Simulation summary

r²SCAN gives CuGa2 (space group I4/mcm) an E_above_hull of 67 meV atom⁻¹, a cohesive energy of the solid of 3.22 eV atom⁻¹, a total density of states (TDOS) at EF of 0.34 per eV per atom, an unenhanced Sommerfeld coefficient γ of 2.37 mJ/(mol K²) and a density ρ of 7.53 g/cm^3. r²SCAN gives TaMo (space group P4/nmm) an E_above_hull of 15 meV atom⁻¹, a cohesive energy of the solid of 6.98 eV atom⁻¹, a total density of states (TDOS) at EF of 0.65 per eV per atom, an unenhanced Sommerfeld coefficient γ of 3.08 mJ/(mol K²), a density ρ of 13.79 g/cm^3 and a formation energy per atom including spin-orbit coupling of -0.190 eV atom⁻¹. r2SCAN+rVV10 predicts that Ba2Pt3AgSb4 (space group P-4m2) has an E_above_hull of 16 meV atom⁻¹, a cohesive energy of the solid of 4.55 eV atom⁻¹, a total density of states (TDOS) at EF of 0.46 per eV per atom, an unenhanced Sommerfeld coefficient γ of 10.9 mJ/(mol K²), a density ρ of 9.87 g/cm^3 and a formation energy per atom including spin-orbit coupling of -0.811 eV atom⁻¹. r²SCAN gives ZrPtSi (space group Pnma) an E_above_hull of 0.0 meV atom⁻¹, a cohesive energy of the solid of 6.58 eV atom⁻¹, a total density of states (TDOS) at EF of 0.09 per eV per atom, an unenhanced Sommerfeld coefficient γ of 0.60 mJ/(mol K²), a density ρ of 10.64 g/cm^3 and a formation energy per atom including spin-orbit coupling of -1.226 eV atom⁻¹. r²SCAN predicts that Ni2Pd9Bi (space group P4/mmm) has an E_above_hull of 56 meV atom⁻¹, a cohesive energy of the solid of 4.09 eV atom⁻¹, an unenhanced Sommerfeld coefficient γ of 25.0 mJ/(mol K²), a density ρ of 11.71 g/cm^3 and a formation energy per atom including spin-orbit coupling of -0.032 eV atom⁻¹. PBEsol+DMFT predicts that a (1 0 0)-oriented surface of TiMnSb (space group P4/nmm) (8.1 Å film) has an electronic specific heat coefficient of 16.659 mJ/(mol K²). r²SCAN predicts that Zr3RhIr2Ga3 (space group P-62m) has an E_above_hull of 0.0 meV atom⁻¹, a cohesive energy of the solid of 5.97 eV atom⁻¹, a total density of states (TDOS) at EF of 0.48 per eV per atom, an unenhanced Sommerfeld coefficient γ of 10.17 mJ/(mol K²), a density ρ of 10.49 g/cm^3 and a formation energy per atom including spin-orbit coupling of -0.935 eV atom⁻¹. r²SCAN gives Cu3SnF8 (space group C222) an E_above_hull of 154 meV atom⁻¹, a cohesive energy of the solid of 3.72 eV atom⁻¹, a total density of states (TDOS) at EF of 0.53 per eV per atom, an unenhanced Sommerfeld coefficient γ of 15.1 mJ/(mol K²), a density ρ of 4.46 g/cm^3 and a formation energy per atom including spin-orbit coupling of -1.886 eV atom⁻¹. r²SCAN gives PdCu5Zn4 (space group C2/m) an E_above_hull of 26 meV atom⁻¹, a cohesive energy of the solid of 3.11 eV atom⁻¹, a total density of states (TDOS) at EF of 0.29 per eV per atom, an unenhanced Sommerfeld coefficient γ of 6.8 mJ/(mol K²) and a density ρ of 9.03 g/cm^3. r²SCAN predicts that Ba3Ir2Si4 (space group C2/m) has an E_above_hull of 82 meV atom⁻¹, a cohesive energy of the solid of 5.02 eV atom⁻¹, a total density of states (TDOS) at EF of 0.71 per eV per atom, an unenhanced Sommerfeld coefficient γ of 14.94 mJ/(mol K²), a density ρ of 6.74 g/cm^3 and a formation energy per atom including spin-orbit coupling of -0.684 eV atom⁻¹. r²SCAN gives V4CoRu5 (space group P4/mmm) an E_above_hull of 30 meV atom⁻¹, a cohesive energy of the solid of 5.74 eV atom⁻¹, a total density of states (TDOS) at EF of 0.75 per eV per atom, an unenhanced Sommerfeld coefficient γ of 17.6 mJ/(mol K²) and a density ρ of 9.59 g/cm^3. r2SCAN+rVV10 predicts that MgGaTe3 (space group P2_1/m) has an E_above_hull of 106 meV atom⁻¹, a cohesive energy of the solid of 2.98 eV atom⁻¹, a total density of states (TDOS) at EF of 0.16 per eV per atom, an unenhanced Sommerfeld coefficient γ of 1.90 mJ/(mol K²), a density ρ of 5.01 g/cm^3 and a formation energy per atom including spin-orbit coupling of -0.503 eV atom⁻¹. r²SCAN predicts that Y5CuPb3 (space group P63/mcm) has an E_above_hull of 22 meV atom⁻¹, a cohesive energy of the solid of 4.31 eV atom⁻¹, a total density of states (TDOS) at EF of 0.67 per eV per atom, an unenhanced Sommerfeld coefficient γ of 14.13 mJ/(mol K²), a density ρ of 7.70 g/cm^3 and a formation energy per atom including spin-orbit coupling of -0.665 eV atom⁻¹. r²SCAN gives Mg2Au (space group P-62m) an E_above_hull of 14 meV atom⁻¹, a cohesive energy of the solid of 2.78 eV atom⁻¹, a total density of states (TDOS) at EF of 0.27 per eV per atom, an unenhanced Sommerfeld coefficient γ of 1.89 mJ/(mol K²), a density ρ of 6.94 g/cm^3 and a formation energy per atom including spin-orbit coupling of -0.514 eV atom⁻¹. r²SCAN predicts that Ti3Fe2Co (space group P-3m1) has an E_above_hull of 4 meV atom⁻¹, a cohesive energy of the solid of 4.97 eV atom⁻¹, a total density of states (TDOS) at EF of 0.40 per eV per atom, an unenhanced Sommerfeld coefficient γ of 5.64 mJ/(mol K²) and a density ρ of 6.61 g/cm^3. r²SCAN predicts that YPd2Zn2 (space group P21/m) has an E_above_hull of 73 meV atom⁻¹, a cohesive energy of the solid of 3.71 eV atom⁻¹, a total density of states (TDOS) at EF of 0.47 per eV per atom, an unenhanced Sommerfeld coefficient γ of 5.60 mJ/(mol K²) and a density ρ of 8.10 g/cm^3.